{"formula": "LiPaNSe", "sg": "R-3m", "xc": "r2SCAN shifted to the HSE06 gap", "calculated onset above band gap [eV]": 0.00, "onset of direct absorption at 10 per μm [eV]": 0.32, "direct absorption at 589 nm [per μm]": 2.6, "efficiency of an ideal solar cell 0.5 μm thick by direct absorption [%]": 2.4}
{"formula": "Na2In2IrO6", "sg": "C2/m", "xc": "r2SCAN shifted to the HSE06 gap", "calculated onset above band gap [eV]": 0.28, "onset of direct absorption at 10 per μm [eV]": 1.53, "efficiency of an ideal solar cell 0.5 μm thick by direct absorption [%]": 21.6}
{"formula": "copper iron tin sulfide", "sg": "I-42m", "xc": "r2SCAN shifted to the HSE06 gap", "calculated onset above band gap [eV]": 0.05, "onset of direct absorption at 10 per μm [eV]": 1.94, "direct absorption at 589 nm [per μm]": 20, "efficiency of an ideal solar cell 0.5 μm thick by direct absorption [%]": 29.9}
{"formula": "Rb2Na2CdP2", "sg": "R-3m", "xc": "r2SCAN+rVV10 shifted to the HSE06 gap", "calculated onset above band gap [eV]": 0.62, "onset of direct absorption at 10 per μm [eV]": 2.70, "direct absorption at 589 nm [per μm]": 2.3, "efficiency of an ideal solar cell 0.5 μm thick by direct absorption [%]": 16.8}